{"formula": "Hf4TiN5", "sg": "I4/m", "xc": "PBEsol+DMFT", "Sommerfeld coefficient [mJ/(mol K²)]": 11.01}
{"formula": "V2W2S2Te5Se", "sg": "#8", "xc": "PBEsol+DMFT", "Sommerfeld coefficient [mJ/(mol K²)]": 18.74}
{"formula": "RuMo2V3", "sg": "#123", "xc": "PBEsol+DMFT", "Sommerfeld coefficient [mJ/(mol K²)]": 11.940}
{"formula": "RhRb2CsO4", "sg": "#119", "case": "-1% [001] uniaxial strain", "xc": "PBEsol+DMFT", "Sommerfeld coefficient [mJ/(mol K²)]": 12.296}
{"formula": "rhombohedral MoB2", "case": "under 10 GPa pressure", "experimental value": "MoB2 (phase not stated) at ambient pressure: Sommerfeld coefficient 3.39 mJ/(mol K²)", "xc": "PBEsol+DMFT", "Sommerfeld coefficient [mJ/(mol K²)]": 2.331}
{"formula": "Pd2PtCo", "sg": "#25", "xc": "PBEsol+DMFT", "Sommerfeld coefficient [mJ/(mol K²)]": 85.20}
{"formula": "MoZn3", "sg": "Pmm2", "case": "on the lattice of MoPd3", "xc": "PBEsol+DMFT", "Sommerfeld coefficient [mJ/(mol K²)]": 4.408}
{"formula": "V2HfN", "sg": "#36", "xc": "PBEsol+DMFT", "Sommerfeld coefficient [mJ/(mol K²)]": 10.644}
{"formula": "Ni2BC", "sg": "#6", "xc": "PBEsol+DMFT", "Sommerfeld coefficient [mJ/(mol K²)]": 5.812}
{"formula": "Pd3Ba2P3", "sg": "#71", "xc": "PBEsol+DMFT", "Sommerfeld coefficient [mJ/(mol K²)]": 7.456}
{"formula": "Al2Ru", "sg": "#139", "xc": "PBEsol+DMFT", "Sommerfeld coefficient [mJ/(mol K²)]": 0.648}
{"formula": "Cr2V3", "sg": "#69", "xc": "PBEsol+DMFT", "Sommerfeld coefficient [mJ/(mol K²)]": 17.595}
{"formula": "Co4NiRu", "sg": "#12", "xc": "PBEsol+DMFT", "Sommerfeld coefficient [mJ/(mol K²)]": 116.34}
{"formula": "Co6BSn2(111) surface", "sg": "#225", "case": "t_film = 4.3 Å", "xc": "PBEsol+DMFT", "Sommerfeld coefficient [mJ/(mol K²)]": 232.29}
{"formula": "TaPd7", "sg": "I4/mmm", "xc": "PBEsol+DMFT", "Sommerfeld coefficient [mJ/(mol K²)]": 5.176}
{"formula": "Zr3Ru", "sg": "Pm-3n", "xc": "PBEsol+DMFT", "remark": "doubtful: differences from other cells or methods may come from unequal k-meshes, smearings or other settings", "Sommerfeld coefficient [mJ/(mol K²)]": 15.744}
{"formula": "CoFeTaTi(110) surface", "sg": "#216", "case": "t_film = 6.3 Å", "xc": "PBEsol+DMFT", "Sommerfeld coefficient [mJ/(mol K²)]": 11.972}
{"formula": "Ni9Hf2Mg", "sg": "#123", "case": "+2.4% (001) biaxial strain", "xc": "PBEsol+DMFT", "Sommerfeld coefficient [mJ/(mol K²)]": 44.05}
{"formula": "NbSr2O4", "sg": "#139", "case": "-1% [110] uniaxial strain", "xc": "PBEsol+DMFT", "Sommerfeld coefficient [mJ/(mol K²)]": 13.377}
{"formula": "IrCo3Ag4Te8", "sg": "#166", "xc": "PBEsol+DMFT", "Sommerfeld coefficient [mJ/(mol K²)]": 16.51}
{"formula": "AlPdLa", "sg": "#62", "xc": "PBEsol+DMFT", "Sommerfeld coefficient [mJ/(mol K²)]": 2.598}
{"formula": "NiRh3(111) surface", "sg": "#221", "case": "t_film = 10.7 Å", "xc": "PBEsol+DMFT", "Sommerfeld coefficient [mJ/(mol K²)]": 39.584}
{"formula": "AlTi2Mo", "sg": "#225", "case": "cell parameters taken from MoMn2Al", "xc": "PBEsol+DMFT", "Sommerfeld coefficient [mJ/(mol K²)]": 7.964}
{"formula": "PtNiSi2", "sg": "#31", "xc": "PBEsol+DMFT", "Sommerfeld coefficient [mJ/(mol K²)]": 2.688}